First-principles data

LaIr2Ga3 (Cmcm) | r2SCAN | unit cell volume 438.7 Å³ | number of formula units Z 4
MgMn2RuC (P4/mmm) | r2SCAN | unit cell volume (Z = 1) 65.75 Å³
AgAu (P4/nmm) | r²SCAN-L | unit cell volume (Z = 2) 71.48 Å³
cubic Zr2LaNaO6 (Fm-3m) | PET-OMat-S (machine-learned potential) | unit cell volume (40 atoms) 568.2 Å³
orthorhombic MnLa2Ge4 (Amm2) | r2SCAN | unit cell volume (14 atoms) 321.2 Å³
tetragonal Bi2PbO4Br2 (I4/mmm) | r²SCAN+rVV10 | unit cell volume 326.2 Å³ | number of formula units Z 2 | volume per atom 18.12 Å³
rhombohedral ZnPb3STe3 (R3m) | r2SCAN (remark: doubtful: the cell's symmetry or starting geometry may have kept it from a lower structure) | unit cell volume (hexagonal axes) 712.2 Å³ | number of formula units Z 3 | volume per atom 29.67 Å³
TlAu2Sb (R-3m) | BEEF-vdW | unit cell volume (hexagonal axes, Z = 3) 321.4 Å³
CuAgC (P63/mmc) | r2SCAN | unit cell volume (12 atoms) 164.2 Å³
monoclinic PuBaCl4 (C2/c) | r²SCAN+rVV10 | unit cell volume (24 atoms) 686.4 Å³
Pr3Nb2N6 (I4/mmm) | r2SCAN | unit cell volume (Z = 2) 328.0 Å³
tetragonal InAgAuPd (I-4m2) | optPBE-vdW | unit cell volume 145.3 Å³ | number of formula units Z 2 | volume per atom 18.16 Å³
Ti5NbC3 (C2/m) | r2SCAN | unit cell volume (36 atoms) 479.9 Å³
RhCu (Pm-3m) | PET-OMat-S (machine-learned potential) | unit cell volume (2 atoms) 26.19 Å³
rhombohedral AlIn2Y2N5 (R-3m) | PET-MAD-S 1.6 (machine-learned potential) | unit cell volume (hexagonal axes, 30 atoms) 374.2 Å³
tetragonal Mg2SrAs2 (I4/mmm) | r2SCAN | unit cell volume (Z = 2) 243.9 Å³ | volume per atom 24.39 Å³
monoclinic InAu5Ag (C2/c) | r2SCAN | unit cell volume (Z = 4) 539.8 Å³
orthorhombic Fe2Sc3Ge3 (Cmcm) | r2SCAN | unit cell volume (Z = 4) 546.6 Å³
monoclinic PtTaS4 (P2/m) | LDA | unit cell volume (Z = 1) 111.9 Å³
monoclinic HfCr2InK2Se8 (C2/m) | r2SCAN | unit cell volume 785.1 Å³ | number of atoms in the cell 28 | volume per atom 28.04 Å³
monoclinic ScInCu2O4 (P2/m) | PBEsol | unit cell volume (8 atoms) 105.5 Å³ | volume per atom 13.19 Å³
tetragonal Pa2BaP4 (I-42d) | PBEsol | unit cell volume 614.9 Å³ | number of formula units Z 4
hexagonal BeAuSb (P6_3mc) | PBEsol | unit cell volume (Z = 2) 117.6 Å³
triclinic C10H10F2O6 (P-1) | r²SCAN+rVV10 | unit cell volume 506.8 Å³ | number of formula units Z 2